First-principles data

DFT (r2SCAN) gives Rb2GeF6 (P63mc) a single-crystal elastic constant C11 of 44.5 GPa, a single-crystal elastic constant C12 of 18.4 GPa, a single-crystal elastic constant C13 of 16.7 GPa, a single-crystal elastic constant C33 of 37.4 GPa and a single-crystal elastic constant C44 of 12.0 GPa.

r2SCAN+rVV10 predicts that Li2C2O2N8·4H2O (P-1) has a single-crystal elastic constant C11 of 40.5 GPa, a single-crystal elastic constant C12 of 23.9 GPa, a single-crystal elastic constant C13 of 22.1 GPa, a single-crystal elastic constant C22 of 43.0 GPa, a single-crystal elastic constant C23 of 28.2 GPa and a single-crystal elastic constant C33 of 76.3 GPa.

r2SCAN+U gives Ni2CoSbO6 (P1) a single-crystal elastic constant C11 of 325 GPa, a single-crystal elastic constant C12 of 147 GPa, a single-crystal elastic constant C13 of 138 GPa, a single-crystal elastic constant C22 of 317 GPa, a single-crystal elastic constant C23 of 130 GPa and a single-crystal elastic constant C33 of 286 GPa.

DFT (r2SCAN) gives Ba9Nb2O(CN2)N8 (P-1) a single-crystal elastic constant C24 of 0.2 GPa, a single-crystal elastic constant C25 of 0.9 GPa, a single-crystal elastic constant C26 of -1.1 GPa, a single-crystal elastic constant C34 of 1.1 GPa, a single-crystal elastic constant C35 of -1.0 GPa and a single-crystal elastic constant C36 of -2.1 GPa.

DFT (r2SCAN) gives Y3RuO6 (R-3) a single-crystal elastic constant C15 of 11.7 GPa.

DFT (r2SCAN) gives La8Ge5Se (I-4) a single-crystal elastic constant C11 of 98.2 GPa, a single-crystal elastic constant C12 of 34.8 GPa, a single-crystal elastic constant C13 of 31.2 GPa, a single-crystal elastic constant C33 of 95.1 GPa, a single-crystal elastic constant C44 of 23.9 GPa and a single-crystal elastic constant C66 of 23.8 GPa.

DFT (r2SCAN) gives ZrPd (Cmcm) a single-crystal elastic constant C44 of 74.9 GPa, a single-crystal elastic constant C55 of 68.6 GPa and a single-crystal elastic constant C66 of 9.0 GPa.

DFT (r2SCAN) gives AgIn4SnS8 (R3m) a single-crystal elastic constant C11 of 104 GPa, a single-crystal elastic constant C12 of 56.1 GPa, a single-crystal elastic constant C13 of 49.7 GPa, a single-crystal elastic constant C33 of 97.0 GPa, a single-crystal elastic constant C44 of 17.6 GPa and a single-crystal elastic constant C14 of 9.9 GPa.

r2SCAN+rVV10 predicts that C16H4N2S2F6 (P-1) has a single-crystal elastic constant C24 of -1.8 GPa, a single-crystal elastic constant C25 of -0.9 GPa, a single-crystal elastic constant C26 of 4.4 GPa, a single-crystal elastic constant C34 of -6.5 GPa, a single-crystal elastic constant C35 of 14.6 GPa and a single-crystal elastic constant C36 of -1.2 GPa.

r2SCAN+U predicts that neodymium manganite (Pnma) has a single-crystal elastic constant C11 of 152 GPa, a single-crystal elastic constant C12 of 135 GPa, a single-crystal elastic constant C13 of 106 GPa, a single-crystal elastic constant C22 of 296 GPa, a single-crystal elastic constant C23 of 137 GPa and a single-crystal elastic constant C33 of 259 GPa.

DFT (r2SCAN) predicts that LaPt5Ge2 (Immm) has a single-crystal elastic constant C11 of 216 GPa, a single-crystal elastic constant C12 of 133 GPa, a single-crystal elastic constant C13 of 126 GPa, a single-crystal elastic constant C22 of 346 GPa, a single-crystal elastic constant C23 of 141 GPa and a single-crystal elastic constant C33 of 244 GPa.

r2SCAN+rVV10 predicts that Cs2ZrIBr5 (I4mm) has a single-crystal elastic constant C11 of 26.4 GPa, a single-crystal elastic constant C12 of 6.0 GPa, a single-crystal elastic constant C13 of 11.3 GPa, a single-crystal elastic constant C33 of 21.6 GPa, a single-crystal elastic constant C44 of 10.6 GPa and a single-crystal elastic constant C66 of 5.8 GPa.

r2SCAN+U predicts that A-site-ordered BaYMn2O6 (C2/m) has a single-crystal elastic constant C44 of 93.6 GPa, a single-crystal elastic constant C55 of 94.0 GPa, a single-crystal elastic constant C66 of 113 GPa, a single-crystal elastic constant C15 of -7.2 GPa, a single-crystal elastic constant C25 of -12.5 GPa and a single-crystal elastic constant C35 of -1.0 GPa.

r2SCAN+rVV10 predicts that C8H10N4OS2 (P21) has a single-crystal elastic constant C44 of 2.6 GPa, a single-crystal elastic constant C55 of 4.0 GPa, a single-crystal elastic constant C66 of 6.0 GPa, a single-crystal elastic constant C15 of -0.7 GPa, a single-crystal elastic constant C25 of -1.6 GPa and a single-crystal elastic constant C35 of -2.6 GPa.

DFT (r2SCAN) gives VPd3Au2 (Cmmm) a single-crystal elastic constant C11 of 210 GPa, a single-crystal elastic constant C12 of 140 GPa, a single-crystal elastic constant C13 of 149 GPa, a single-crystal elastic constant C22 of 222 GPa, a single-crystal elastic constant C23 of 144 GPa and a single-crystal elastic constant C33 of 217 GPa.

r2SCAN+U and HSE06 predicts that VP2O7 (Fdd2) has a single-crystal elastic constant C44 of 27.1 GPa, a single-crystal elastic constant C55 of 39.9 GPa and a single-crystal elastic constant C66 of 46.4 GPa.

DFT (r2SCAN) predicts that Zr6PtBi2 (P-62m) has a single-crystal elastic constant C11 of 194 GPa, a single-crystal elastic constant C12 of 87.4 GPa, a single-crystal elastic constant C13 of 81.8 GPa, a single-crystal elastic constant C33 of 164 GPa and a single-crystal elastic constant C44 of 72.2 GPa.

r2SCAN+rVV10 predicts that CrHfTe4 (P2/m) has a single-crystal elastic constant C11 of 71.7 GPa, a single-crystal elastic constant C12 of 16.9 GPa, a single-crystal elastic constant C13 of 22.2 GPa, a single-crystal elastic constant C22 of 79.8 GPa, a single-crystal elastic constant C23 of 20.8 GPa and a single-crystal elastic constant C33 of 36.9 GPa.

DFT (r2SCAN) gives PtAsP (P21/c) a single-crystal elastic constant C11 of 324 GPa, a single-crystal elastic constant C12 of 75.1 GPa, a single-crystal elastic constant C13 of 71.0 GPa, a single-crystal elastic constant C22 of 372 GPa, a single-crystal elastic constant C23 of 71.3 GPa and a single-crystal elastic constant C33 of 336 GPa.

DFT (r2SCAN) predicts that La4Bi2O9 (P1) has a single-crystal elastic constant C44 of 26.2 GPa, a single-crystal elastic constant C55 of 13.5 GPa, a single-crystal elastic constant C66 of 23.4 GPa, a single-crystal elastic constant C14 of 1.7 GPa, a single-crystal elastic constant C15 of 2.3 GPa and a single-crystal elastic constant C16 of 6.6 GPa.

r2SCAN+rVV10 gives PdSnTe3 (C2/m) a single-crystal elastic constant C11 of 31.3 GPa, a single-crystal elastic constant C12 of 11.9 GPa, a single-crystal elastic constant C13 of 13.5 GPa, a single-crystal elastic constant C22 of 97.0 GPa, a single-crystal elastic constant C23 of 19.8 GPa and a single-crystal elastic constant C33 of 33.3 GPa.

r2SCAN+U gives CoVO3 (P-1) a single-crystal elastic constant C11 of 343 GPa, a single-crystal elastic constant C12 of 160 GPa, a single-crystal elastic constant C13 of 125 GPa, a single-crystal elastic constant C22 of 276 GPa, a single-crystal elastic constant C23 of 120 GPa and a single-crystal elastic constant C33 of 270 GPa.

r2SCAN+U predicts that pyroxene CaNiGe2O6 has a single-crystal elastic constant C11 of 215 GPa, a single-crystal elastic constant C12 of 79.7 GPa, a single-crystal elastic constant C13 of 78.8 GPa, a single-crystal elastic constant C22 of 155 GPa, a single-crystal elastic constant C23 of 71.6 GPa and a single-crystal elastic constant C33 of 224 GPa.

DFT (r2SCAN) gives La2Y3Mg (P-1) a single-crystal elastic constant C11 of 61.0 GPa, a single-crystal elastic constant C12 of 18.9 GPa, a single-crystal elastic constant C13 of 23.2 GPa, a single-crystal elastic constant C22 of 69.3 GPa, a single-crystal elastic constant C23 of 11.4 GPa and a single-crystal elastic constant C33 of 65.9 GPa.

r2SCAN+rVV10 predicts that Ba2GaBiO (P21/m) has a single-crystal elastic constant C46 of 3.8 GPa.

DFT (r2SCAN) gives Ni8SiAs2 (C2/m) a single-crystal elastic constant C44 of 65.0 GPa, a single-crystal elastic constant C55 of 29.7 GPa, a single-crystal elastic constant C66 of 58.5 GPa, a single-crystal elastic constant C15 of -21.5 GPa, a single-crystal elastic constant C25 of 19.3 GPa and a single-crystal elastic constant C35 of 22.0 GPa.

r2SCAN+rVV10 predicts that La4SnBiO (Cmcm) has a single-crystal elastic constant C11 of 110 GPa, a single-crystal elastic constant C12 of 37.8 GPa, a single-crystal elastic constant C13 of 23.5 GPa, a single-crystal elastic constant C22 of 112 GPa, a single-crystal elastic constant C23 of 35.4 GPa and a single-crystal elastic constant C33 of 118 GPa.

DFT (r2SCAN) predicts that BaSm2PdO5 (P4/mbm) has a single-crystal elastic constant C11 of 213 GPa, a single-crystal elastic constant C12 of 112 GPa, a single-crystal elastic constant C13 of 86.2 GPa, a single-crystal elastic constant C33 of 272 GPa, a single-crystal elastic constant C44 of 57.5 GPa and a single-crystal elastic constant C66 of 79.2 GPa.

DFT (r2SCAN) gives Mg8Pt2In (C2/m) a single-crystal elastic constant C44 of 13.9 GPa, a single-crystal elastic constant C55 of 21.3 GPa, a single-crystal elastic constant C66 of 3.8 GPa, a single-crystal elastic constant C15 of -10.7 GPa, a single-crystal elastic constant C25 of 2.0 GPa and a single-crystal elastic constant C35 of -3.5 GPa.

r2SCAN+rVV10 gives C7H12N2O2 (P-1) a single-crystal elastic constant C44 of 9.3 GPa, a single-crystal elastic constant C55 of 15.4 GPa, a single-crystal elastic constant C66 of 7.2 GPa, a single-crystal elastic constant C14 of 6.2 GPa, a single-crystal elastic constant C15 of -9.0 GPa and a single-crystal elastic constant C16 of -3.1 GPa.

DFT (r2SCAN) gives lithium orthothiostannate (Pnma) a single-crystal elastic constant C11 of 58.2 GPa, a single-crystal elastic constant C12 of 22.7 GPa, a single-crystal elastic constant C13 of 21.5 GPa, a single-crystal elastic constant C22 of 58.0 GPa, a single-crystal elastic constant C23 of 17.8 GPa and a single-crystal elastic constant C33 of 59.3 GPa.

r2SCAN+rVV10 gives BaGeP2 (I-42d) a single-crystal elastic constant C11 of 116 GPa, a single-crystal elastic constant C12 of 54.4 GPa, a single-crystal elastic constant C13 of 31.2 GPa, a single-crystal elastic constant C33 of 57.8 GPa, a single-crystal elastic constant C44 of 23.9 GPa and a single-crystal elastic constant C66 of 31.5 GPa.